DFT results

formula, space group, method, result
BaMn3O6, C2/m, r2SCAN meta-GGA, volume of the conventional unit cell (120 atoms) 1507 Å³
SnY₂S, "I4₁/amd, no. 141", DFT (PBEsol), volume of the conventional unit cell 397.1 Å³; number of atoms in the cell 16
Co3CuAg4, P4/mmm, DFT (PBEsol), volume of the conventional unit cell 110.1 Å³; number of atoms in the cell 8
GaNiPtHf, "P6̄m2, no. 187", DFT-LDA, volume of the conventional unit cell (8 atoms) 120.5 Å³
CrLi₄SbPo₂O₁₂, "P1, no. 1", r2SCAN meta-GGA, volume of the conventional unit cell (Z = 1) 223.8 Å³; volume per atom 11.19 Å³
CoFe₃B₄, "Amm2, no. 38", r2SCAN meta-GGA, volume of the conventional unit cell 127.7 Å³; number of atoms in the cell 16
PdRuLiSi, "F4̄3m, no. 216", r2SCAN meta-GGA, volume of the conventional unit cell 194.6 Å³; number of atoms in the cell 16
Pb₂SiN₄, "I4̄2d, no. 122", DFT (PBEsol), volume of the conventional unit cell (28 atoms) 388.5 Å³; volume per atom 13.88 Å³